DFT results

## Ba₂Pd₄SnSb₃ in P-4m2, no. 115
r2SCAN results
electrons per atom (filled shells, Sn 5p): 2.8
band centre from the Fermi level (filled shells, Sn 5p): -2.77 eV
electrons per atom (filled shells, Sb 5s): 1.7
band centre from the Fermi level (filled shells, Sb 5s): -9.57 eV
electrons per atom (filled shells, Sb 5p): 3.8
band centre from the Fermi level (filled shells, Sb 5p): -3.00 eV

## Ni₉InGe₂ in P4/mmm, no. 123
r2SCAN results
electrons per atom (filled shells, Ge 4s): 1.5
band centre from the Fermi level (filled shells, Ge 4s): -9.72 eV
electrons per atom (filled shells, Ge 4p): 3.0
band centre from the Fermi level (filled shells, Ge 4p): -4.90 eV

## Y₃Sc₄S₈ in C2/m, no. 12
r2SCAN results
electrons per atom (filled shells, Y 4d): 2.1
electrons per atom (filled shells, Sc 3d): 1.8
electrons per atom (filled shells, S 3p): 4.7
band centre from the Fermi level (filled shells, S 3p): -5.08 eV

## Ca2Ag3GaGe4 in P-4m2
r2SCAN results
electrons per atom (filled shells, Ge 4s): 1.6
band centre from the Fermi level (filled shells, Ge 4s): -8.55 eV
electrons per atom (filled shells, Ge 4p): 3.3
band centre from the Fermi level (filled shells, Ge 4p): -3.05 eV

## Cs₃Re₂SF₁₀ in I4/mmm, no. 139
r2SCAN results
electrons per atom (filled shells, Cs 5p): 6.0
band centre from the Fermi level (filled shells, Cs 5p): -7.84 eV
electrons per atom (filled shells, Re 5d): 4.5
band centre from the Fermi level (filled shells, Re 5d): -4.21 eV
electrons per atom (filled shells, S 3p): 4.3
band centre from the Fermi level (filled shells, S 3p): -4.06 eV

## Ba₃ScTa₂O₉ in P-3m1, no. 164
r2SCAN results
electrons per atom (filled shells, Ba 5p): 5.9
band centre from the Fermi level (filled shells, Ba 5p): -14.29 eV
electrons per atom (filled shells, Sc 3d): 1.3
band centre from the Fermi level (filled shells, Sc 3d): -5.69 eV
electrons per atom (filled shells, Ta 5d): 2.5
band centre from the Fermi level (filled shells, Ta 5d): -6.68 eV

## Cs₄BaSn₃Se₉ in R3, no. 146
r²SCAN+rVV10 results
electrons per atom (filled shells, Cs 5p): 6.0
band centre from the valence band top (filled shells, Cs 5p): -7.81 eV
electrons per atom (filled shells, Ba 5p): 6.0
band centre from the valence band top (filled shells, Ba 5p): -11.89 eV
electrons per atom (filled shells, Sn 5s): 1.2
band centre from the valence band top (filled shells, Sn 5s): -7.51 eV

## C₃₄H₂₆Co₂N₈O₁₀ in P-1, no. 2
r²SCAN+rVV10 results
electrons per atom (filled shells, Co 3d): 7.2
band centre from the valence band top (filled shells, Co 3d): -1.69 eV
electrons per atom (filled shells, C 2p): 2.6
band centre from the valence band top (filled shells, C 2p): -5.69 eV
electrons per atom (filled shells, O 2p): 4.8
band centre from the valence band top (filled shells, O 2p): -4.02 eV

## ZrPO4 in Cm
r2SCAN results
electrons per atom (filled shells, Zr 4d): 1.8
band centre from the valence band top (filled shells, Zr 4d): -4.24 eV
electrons per atom (filled shells, P 3p): 1.4
band centre from the valence band top (filled shells, P 3p): -4.81 eV
electrons per atom (filled shells, O 2p): 5.0
band centre from the valence band top (filled shells, O 2p): -3.72 eV

## CaZrO₃ in R-3c, no. 167
r2SCAN results
electrons per atom (filled shells, Zr 4d): 1.8
band centre from the valence band top (filled shells, Zr 4d): -2.70 eV
electrons per atom (filled shells, O 2p): 5.1
band centre from the valence band top (filled shells, O 2p): -1.58 eV

## Zr₂SiAsS₂ in P-4m2, no. 115
r2SCAN results
electrons per atom (filled shells, S 3p): 4.6
band centre from the Fermi level (filled shells, S 3p): -4.87 eV

## CoPdBr4 in C2/c
r²SCAN+U+rVV10 results
electrons per atom (filled shells, Co 3d): 7.3
band centre from the valence band top (filled shells, Co 3d): -3.88 eV
electrons per atom (filled shells, Pd 4d): 8.9
band centre from the valence band top (filled shells, Pd 4d): -1.83 eV
electrons per atom (filled shells, Br 4p): 5.4
band centre from the valence band top (filled shells, Br 4p): -2.67 eV

## Y₈SiBi₅ in I-4, no. 82
r²SCAN+rVV10 results
electrons per atom (filled shells, Bi 6p): 3.8
band centre from the Fermi level (filled shells, Bi 6p): -3.03 eV

## YSc₂ZrN₄ in P2/m, no. 10
r2SCAN results
electrons per atom (filled shells, Y 4d): 1.6
band centre from the Fermi level (filled shells, Y 4d): -4.03 eV
electrons per atom (filled shells, Sc 3d): 1.4
band centre from the Fermi level (filled shells, Sc 3d): -3.74 eV
electrons per atom (filled shells, Zr 4d): 2.2
band centre from the Fermi level (filled shells, Zr 4d): -4.20 eV

## Ti₂Ni₉Ir in C2/m, no. 12
r2SCAN results
electrons per atom (filled shells, Ti 3d): 2.9
band centre from the Fermi level (filled shells, Ti 3d): -2.75 eV
electrons per atom (filled shells, Ni 3d): 8.8
band centre from the Fermi level (filled shells, Ni 3d): -2.06 eV
electrons per atom (filled shells, Ir 5d): 8.1
band centre from the Fermi level (filled shells, Ir 5d): -3.63 eV

## Zr4V2In3C3 in C2/c
r2SCAN results
electrons per atom (filled shells, Zr 4d): 3.0
band centre from the Fermi level (filled shells, Zr 4d): -2.75 eV
electrons per atom (filled shells, V 3d): 3.8
band centre from the Fermi level (filled shells, V 3d): -2.19 eV
electrons per atom (filled shells, In 5s): 1.2
band centre from the Fermi level (filled shells, In 5s): -5.65 eV

## Y₃Cu₄Al₂ in C2/m, no. 12
r2SCAN results
electrons per atom (filled shells, Y 4d): 2.2
band centre from the Fermi level (filled shells, Y 4d): -2.15 eV
electrons per atom (filled shells, Cu 3d): 9.7
band centre from the Fermi level (filled shells, Cu 3d): -3.30 eV
electrons per atom (filled shells, Al 3p): 2.6
band centre from the Fermi level (filled shells, Al 3p): -2.29 eV

## TiNb(PO₄)₃ in R3c, no. 161
r2SCAN results
electrons per atom (filled shells, Ti 3d): 1.9
band centre from the valence band top (filled shells, Ti 3d): -3.89 eV
electrons per atom (filled shells, Nb 4d): 2.5
band centre from the valence band top (filled shells, Nb 4d): -4.68 eV
electrons per atom (filled shells, P 3p): 1.0
band centre from the valence band top (filled shells, P 3p): -5.22 eV

## CuMgInTe₃ in Cm, no. 8
r²SCAN+rVV10 results
electrons per atom (filled shells, Cu 3d): 9.9
band centre from the valence band top (filled shells, Cu 3d): -1.92 eV
electrons per atom (filled shells, In 5s): 1.1
band centre from the valence band top (filled shells, In 5s): -6.46 eV
electrons per atom (filled shells, In 5p): 1.7
electrons per atom (filled shells, Te 5s): 1.8

## Mn₂ZrWO₈ in Cmmm, no. 65
r²SCAN+U results
electrons per atom (filled shells, Mn 3d): 4.9
band centre from the valence band top (filled shells, Mn 3d): -3.54 eV
electrons per atom (filled shells, Zr 4d): 1.7
band centre from the valence band top (filled shells, Zr 4d): -4.20 eV
electrons per atom (filled shells, W 5d): 2.9
band centre from the valence band top (filled shells, W 5d): -5.11 eV

## RbK₂Gd(PO₄)₂ in P-3m1, no. 164
r2SCAN results
electrons per atom (filled shells, Rb 4p): 6.0
band centre from the valence band top (filled shells, Rb 4p): -8.99 eV
electrons per atom (filled shells, K 3p): 6.0
band centre from the valence band top (filled shells, K 3p): -11.74 eV
electrons per atom (filled shells, Gd 5d): 1.3
band centre from the valence band top (filled shells, Gd 5d): -3.78 eV

## MgPt₆Sb in Fm-3m, no. 225
r2SCAN results
electrons per atom (filled shells, Pt 5d): 9.1
band centre from the Fermi level (filled shells, Pt 5d): -3.45 eV
electrons per atom (filled shells, Sb 5s): 1.6
band centre from the Fermi level (filled shells, Sb 5s): -10.60 eV
electrons per atom (filled shells, Sb 5p): 2.9
band centre from the Fermi level (filled shells, Sb 5p): -6.34 eV

## MnCoIr₆ in P4/mmm, no. 123
r2SCAN results
electrons per atom (filled shells, Mn 3d): 5.6
band centre from the Fermi level (filled shells, Mn 3d): -3.02 eV
electrons per atom (filled shells, Co 3d): 7.6
band centre from the Fermi level (filled shells, Co 3d): -2.79 eV
electrons per atom (filled shells, Ir 5d): 7.9
band centre from the Fermi level (filled shells, Ir 5d): -3.62 eV

## Pd₇Pt₂In₃ in Fmmm, no. 69
r2SCAN results
electrons per atom (filled shells, Pd 4d): 9.4
band centre from the Fermi level (filled shells, Pd 4d): -2.66 eV
electrons per atom (filled shells, Pt 5d): 9.1
band centre from the Fermi level (filled shells, Pt 5d): -2.70 eV
electrons per atom (filled shells, In 5s): 1.1
band centre from the Fermi level (filled shells, In 5s): -6.30 eV

## YZnGa2Al in I-4m2
r2SCAN results
electrons per atom (filled shells, Y 4d): 2.2
band centre from the Fermi level (filled shells, Y 4d): -2.74 eV
electrons per atom (filled shells, Zn 3d): 9.9
band centre from the Fermi level (filled shells, Zn 3d): -8.21 eV
electrons per atom (filled shells, Ga 4s): 1.1
band centre from the Fermi level (filled shells, Ga 4s): -7.78 eV

## Cs₃SrNp₂O₉ in P3m1, no. 156
r²SCAN+U results
electrons per atom (filled shells, Cs 5p): 5.9
band centre from the valence band top (filled shells, Cs 5p): -6.25 eV
electrons per atom (filled shells, Np 6d): 1.7
band centre from the valence band top (filled shells, Np 6d): -2.92 eV
electrons per atom (filled shells, Np 5f): 3.5
band centre from the valence band top (filled shells, Np 5f): -1.61 eV

## Ti₁₂Al₃Si in Pmmm, no. 47
r2SCAN results
electrons per atom (filled shells, Ti 3d): 2.9
band centre from the Fermi level (filled shells, Ti 3d): -1.29 eV
electrons per atom (filled shells, Al 3p): 2.7
band centre from the Fermi level (filled shells, Al 3p): -2.31 eV
electrons per atom (filled shells, Si 3p): 3.4
band centre from the Fermi level (filled shells, Si 3p): -3.20 eV

## Ti₄AuC₂P in P-6m2, no. 187
r2SCAN results
electrons per atom (filled shells, Ti 3d): 2.8
band centre from the Fermi level (filled shells, Ti 3d): -2.54 eV
electrons per atom (filled shells, Au 5d): 9.6
band centre from the Fermi level (filled shells, Au 5d): -4.78 eV
electrons per atom (filled shells, C 2p): 3.4
band centre from the Fermi level (filled shells, C 2p): -3.34 eV

## Ag₂NbO₂(PO₄) in C2/m, no. 12
r2SCAN results
electrons per atom (filled shells, O 2p): 4.9
band centre from the valence band top (filled shells, O 2p): -3.58 eV

## TbPdGe2 in Immm
r2SCAN results
electrons per atom (filled shells, Tb 5d): 2.1
band centre from the Fermi level (filled shells, Tb 5d): -2.83 eV
electrons per atom (filled shells, Pd 4d): 9.2
band centre from the Fermi level (filled shells, Pd 4d): -4.16 eV
electrons per atom (filled shells, Ge 4s): 1.4
band centre from the Fermi level (filled shells, Ge 4s): -8.97 eV

## NaCm(CO₃)₂ in Pmc2₁, no. 26
r2SCAN results
electrons per atom (filled shells, O 2p): 4.7
band centre from the valence band top (filled shells, O 2p): -3.47 eV

## Ge₂Sb₂Se₅ in P-3m1, no. 164
r²SCAN+rVV10 results
electrons per atom (filled shells, Ge 4s): 1.9
band centre from the valence band top (filled shells, Ge 4s): -7.26 eV
electrons per atom (filled shells, Ge 4p): 1.9
electrons per atom (filled shells, Sb 5s): 1.9
band centre from the valence band top (filled shells, Sb 5s): -8.93 eV
electrons per atom (filled shells, Sb 5p): 2.5